Simulation summary

r2SCAN+rVV10 predicts that alpha-NaFeO2-type potassium bismuth sulfide (temperature: 300 K) has an a-axis κph within one 100 nm crystallite of 2.0 W/mK, an intragrain lattice thermal conductivity along b for a grain size of 100 nm of 2.0 W/mK and a single-grain lattice thermal conductivity κl (c axis, 100 nm grain) of 1.1 W/mK.

HSE06 with spin–orbit coupling predicts that monoclinic rhodium diarsenide (RhAs2) (P21/c) has a thermoelectric power of the undoped crystal at 600 K with density-of-states scattering of 402 μV/K and a thermoelectric power of the undoped crystal at 900 K with density-of-states scattering of 301 μV/K.

DFT (r2SCAN) predicts that Ge and Si on each other's sites in tetragonal GeSiS4 (I-4) (charge: 0) has an antisite pair formation energy (nearby sites) of 0.06 eV.

hybrid DFT (HSE06) predicts that tetragonal Fe2Ba2OS2F2 (I4/mmm) has a magnetization M of 0.9 Bohr magnetons per atom.